First-principles data

compound, symmetry, theory, cell volume (hexagonal axes) [Å³], number of atoms in the cell, volume per atom [Å³]
CuAlTe2, R-3m, PET-MAD-S 1.6 (machine-learned potential), 272.0, 12, 22.67